Simulation summary

Q: What does r2SCAN+U+rVV10 give for CsPb2TiCl8 (space group P-1)?
A: The magnetic moment on the titanium atom is 0.83 μ_B.

Q: What does DFT (r2SCAN) give for U(BH4)3 (space group Fm-3c)?
A: The magnetic moment on the uranium atom is 2.40 μ_B.

Task: estimate the DFT (r2SCAN) result for CuCdPu2O8 (space group Cmmm).
Answer: magnetic moment on the copper atom -0.68 μ_B and magnetic moment on the plutonium atom 1.90 μ_B

Q: What does DFT (r2SCAN) give for KEuCuH4 (space group P21/m)?
A: The magnetic moment on the europium atom is 6.70 μ_B.

Q: What does r2SCAN+U+rVV10 give for K2LiMnCl6 (space group P-3m1)?
A: The magnetic moment on the manganese atom is 3.94 μ_B and the magnetic moment on the chlorine atom is -0.03 μ_B.

Task: estimate the DFT (r2SCAN) result for SrNi5 (space group P6/mmm).
Answer: magnetic moment on the strontium atom -0.05 μ_B

Q: What does DFT (r2SCAN) give for TiTa3Nb4 (space group P4/mmm)?
A: The magnetic moment on the titanium atom is 0.60 μ_B and the magnetic moment on the niobium atom is 0.09 μ_B.

Task: estimate the r2SCAN+rVV10 result for CsMgPuTe3 (space group Cmcm).
Answer: magnetic moment on the plutonium atom 4.99 μ_B